First-principles data

amorphous Si3N4, interstitial F by HSE06 (remark: this method failed its lab check in oxides; a learned potential made the glass; the carrier often lies away from the defect) → site-to-site standard deviation of the ε(0/-1) transition level relative to the valence band maximum 0.19 eV
a-La₂O₃, Ti in an interstitial position by HSE06 (remark: this method failed its lab check; a learned potential made the glass) → site-to-site standard deviation of the ε(+4/+3) transition level relative to the valence band maximum 0.21 eV, site-to-site standard deviation of the ε(+3/+2) transition level relative to the valence band maximum 0.39 eV, site-to-site standard deviation of the ε(+2/+1) transition level relative to the valence band maximum 0.13 eV, site-to-site standard deviation of the ε(+1/0) transition level relative to the valence band maximum 0.23 eV, site-to-site standard deviation of the ε(+4/+2) transition level relative to the valence band maximum 0.24 eV, site-to-site standard deviation of the ε(+3/+1) transition level relative to the valence band maximum 0.23 eV
a-InGaZnO₄, Ga vacancy defect by HSE06 (remark: this method failed its lab check; a learned potential made the glass) → site-to-site standard deviation of the ε(-1/-2) transition level relative to the valence band maximum 0.16 eV, site-to-site standard deviation of the ε(-2/-3) transition level relative to the valence band maximum 0.20 eV, site-to-site standard deviation of the ε(-1/-3) transition level relative to the valence band maximum 0.10 eV